Ca2Ir4Ga3Al [P-4m2] by DFT (r2SCAN) → field gradient Vzz (Ca) -0.11 ×10²¹ V/m², field gradient's asymmetry (Ca) 0.62, quadrupole coupling size (Ca) 0.108 MHz, highest NQR line (Ca) 0.022 MHz, field gradient Vzz (Al) -0.01 ×10²¹ V/m²
Li2RuNbO6 [R-3] by DFT (r2SCAN) → bulk modulus 90 GPa
Pb4SSe2Te [P4/mmm], -0.5% biaxial strain in the (001) plane by DFT (r2SCAN) → strain normal to the (001) plane 0.083 %
MgRh2As [P4/mmm] by DFT (r2SCAN) → wavelength (dip in reflectance) 680 nm, reflectance (dip in reflectance) 51 %
Ba2Pt6SnSb [C2/m] by DFT (r2SCAN) → energy of formation -0.72 eV per atom
WSi4C5 [R3m], P substituting for Si (site 4 of 4), 1 in 16 by GFN1-xTB (tight binding) (remark: doubtful: the cells may differ in a second way, such as a distortion that only some of them made, so their differences needn't come from the stated change) → density of states within about 0.4 eV of the Fermi level 0.207 states/eV per atom
MnPdPt2O6 [Cmmm] by DFT (PBEsol) (remark: not the ground state) → energy of mixing from MnPt3O6 and MnPd3O6 in the Cmmm structure -20.06 meV/atom, Poisson's ratio (Hill average) 0.363, longitudinal speed of sound in a polycrystal 5.578 km/s, transverse speed of sound in a polycrystal 2.588 km/s, elastic Debye temperature 387.9 K
HfTiSe3 [P2_1/m] by r2SCAN+rVV10 → energy of formation -1.44 eV per atom